Simulation summary

GdBi30CrSe40S8 (P1)
functional: r2SCAN+rVV10
unit cell volume (80 atoms): 2391 Å³

La₃MgGa₂ (P4/mmm)
functional: r2SCAN
unit cell volume: 170.5 Å³
number of atoms in the cell: 6

BaThTe4 (C2/m)
functional: r2SCAN+rVV10
cell volume (Z = 4): 847.9 Å³

Cs₂PbClF₆ (Fm3̄m)
functional: r2SCAN
unit cell volume: 906.5 Å³
number of formula units Z: 4

CsCuH₂O₂ (C2)
functional: PBEsol
unit cell volume: 213.1 Å³
number of formula units Z: 2

PdNiP (P-62m)
functional: PBE
unit-cell volume: 115.0 Å³
number of atoms in the cell: 9
volume per atom: 12.78 Å³

TiZn2 (P-3m1)
functional: WC
unit-cell volume (Z = 2): 86.21 Å³

Ba2BiRhO5 (Cmcm)
functional: HSEsol
unit cell volume (36 atoms): 546.5 Å³

HfCl₂F₂ (I4/mmm)
functional: r2SCAN+rVV10
volume of the conventional unit cell: 237.9 Å³
number of atoms in the cell: 10

ordered NaIn₀.₅Ga₀.₅Te₂ (Amm2)
functional: MACE-MPA-0 (machine-learned potential)
unit cell volume (16 atoms): 597.2 Å³

TiPdNiGa (F4̄3m)
functional: r2SCAN+rVV10
cell volume: 217.9 Å³
number of atoms in the cell: 16

full-Heusler Co₂TiSi
functional: r2SCAN
volume of the conventional unit cell: 187.4 Å³
number of atoms in the cell: 16